ZnRh2O4(100) with a ZnGa2O4(100) overlayer was studied in r2SCAN+rVV10, where its shortest nearest-neighbour distance across the interface equals 1.97 angstrom and its interface dipole Δ equals 0.453 eV. Within r2SCAN+rVV10, La2GeI2(0001) with a LiPd(0001) overlayer is found to have a shortest nearest-neighbour distance across the interface of 2.95 angstrom and an interface dipole Δ of 0.601 eV. Fm-3m NbN(100) on R-3m BaNiF6(11-20) was studied in r2SCAN+rVV10, where its shortest nearest-neighbour distance across the interface equals 1.92 angstrom and its interface dipole Δ equals -3.90 eV. Within r2SCAN+rVV10, P-62m TaN(11-20) on Fm-3m ErAs(100) is found to have a shortest nearest-neighbour distance across the interface of 2.47 angstrom. Within r2SCAN+rVV10, LiCl(100) with a Ba2Nb5O9(001) overlayer is found to have a shortest nearest-neighbour distance across the interface of 2.07 angstrom and an interface dipole Δ of -0.61 eV. Within r2SCAN+rVV10, GeSb2Te4(0001) with a SiO2(110) [I-42d] overlayer is found to have a shortest nearest-neighbour distance across the interface of 2.41 angstrom and an interface dipole Δ of 0.90 eV. P4/mmm NbRu(101) on F-43m YNiSb(110), fit 2 was studied in r2SCAN+rVV10, where its shortest nearest-neighbour distance across the interface equals 2.45 angstrom and its interface dipole Δ equals 0.978 eV. Within r2SCAN+rVV10, F-43m GaSb(100) on F-43m InP(100), fit 2 is found to have a smallest atom-to-atom distance between the two slabs of 2.39 angstrom. hexagonal MoS2(0001) with an Ir(111) overlayer was studied in r2SCAN+rVV10, where its shortest nearest-neighbour distance across the interface equals 2.35 angstrom and its interface dipole Δ equals 0.65 eV. AlGaAs2(100) [zincblende (110)] with a HfH2(101) overlayer, coincidence cell 3 was studied in r2SCAN+rVV10, where its shortest nearest-neighbour distance across the interface equals 2.34 angstrom and its interface dipole Δ equals -0.726 eV. SrP(10-10) with an Au(110) overlayer was studied in r2SCAN+rVV10, where its shortest nearest-neighbour distance across the interface equals 2.37 angstrom and its interface dipole Δ equals 2.11 eV. Cu3NbSe4(100) with a Sr2TiO4(001) overlayer was studied in r2SCAN+rVV10, where its shortest nearest-neighbour distance across the interface equals 1.82 angstrom. BaZrO3(100) with a ZrNi3(10-10) overlayer was studied in r2SCAN+rVV10, where its shortest nearest-neighbour distance across the interface equals 2.03 angstrom and its interface dipole Δ equals 1.13 eV. I-4 Ti3Ge(100) on Fm-3m NaH(100) was studied in r2SCAN+rVV10, where its shortest nearest-neighbour distance across the interface equals 1.91 angstrom and its interface dipole Δ equals 1.93 eV. Within r2SCAN+rVV10, P3221 SiO2(10-10) on Ima2 Ca2Ga2O5(010) is found to have a shortest nearest-neighbour distance across the interface of 1.60 angstrom. Within r2SCAN+rVV10, YTaO4(11-1) with a VB2(10-12) overlayer, coincidence cell 2 is found to have a shortest nearest-neighbour distance across the interface of 1.80 angstrom and an interface dipole Δ of -0.257 eV. Within r2SCAN+rVV10, SrBi2O4(100) with a CrO2(100) overlayer is found to have a shortest nearest-neighbour distance across the interface of 2.91 angstrom and an interface dipole Δ of 1.37 eV. IrF3(01-12) with a ZrN(100) overlayer was studied in r2SCAN+rVV10, where its shortest nearest-neighbour distance across the interface equals 2.20 angstrom and its interface dipole Δ equals -5.22 eV. Within r2SCAN+rVV10, SnO(001) with a RuO2(110) overlayer is found to have a shortest nearest-neighbour distance across the interface of 2.00 angstrom and an interface dipole Δ of 1.78 eV. Within r2SCAN+rVV10, TiP2S6(110) with a TiN(100) overlayer is found to have a shortest nearest-neighbour distance across the interface of 2.50 angstrom and an interface dipole Δ of -2.31 eV. Within r2SCAN+rVV10, BiGaO3(001) with an YIr2(100) overlayer is found to have a shortest nearest-neighbour distance across the interface of 2.14 angstrom and an interface dipole Δ of -1.41 eV. C2/m CuAl(001) on C2/m Ga2O3(100) was studied in r2SCAN+rVV10, where its shortest nearest-neighbour distance across the interface equals 1.84 angstrom and its interface dipole Δ equals 0.02 eV. Within r2SCAN+rVV10, Fm-3m Ca(110) on Pnma YScO3(100) is found to have a shortest nearest-neighbour distance across the interface of 2.18 angstrom and an interface dipole Δ of 0.449 eV. AlInAs2(100) [zincblende (110)] with a Pd(111) overlayer, coincidence cell 4 was studied in r2SCAN+rVV10, where its shortest nearest-neighbour distance across the interface equals 2.33 angstrom and its interface dipole Δ equals 0.718 eV. Within r2SCAN+rVV10, BaAl2Te4(100) with a Nb5Se4(110) overlayer is found to have a shortest nearest-neighbour distance across the interface of 2.97 angstrom and an interface dipole Δ of -0.09 eV. Within r2SCAN+rVV10, Ca2Ta2O7(110) with an Ag(111) overlayer is found to have a shortest nearest-neighbour distance across the interface of 2.34 angstrom and an interface dipole Δ of 0.50 eV. Within r2SCAN+rVV10, P(010) with an Ag3Sn(021) overlayer is found to have a shortest nearest-neighbour distance across the interface of 2.64 angstrom and an interface dipole Δ of -0.09 eV. Within r2SCAN+rVV10, Ag3AsS3(11-20) with an Ag(110) overlayer is found to have a shortest nearest-neighbour distance across the interface of 2.45 angstrom and an interface dipole Δ of -0.784 eV. Within r2SCAN+rVV10, R-3m As(0001) on I41/amd HfSiO4(101) is found to have a shortest nearest-neighbour distance across the interface of 2.91 angstrom and an interface dipole Δ of -0.09 eV. P21/m HfTe3(001) on Pnma SrGd2O4(001) was studied in r2SCAN+rVV10, where its shortest nearest-neighbour distance across the interface equals 2.09 angstrom and its interface dipole Δ equals 1.40 eV. Within r2SCAN+rVV10, SrO(100) with an Yb(100) overlayer is found to have a shortest nearest-neighbour distance across the interface of 2.38 angstrom and an interface dipole Δ of 2.79 eV. CaMg2As2(0001) with a NbSe2(0001) overlayer was studied in r2SCAN+rVV10, where its shortest nearest-neighbour distance across the interface equals 2.65 angstrom and its interface dipole Δ equals 1.77 eV.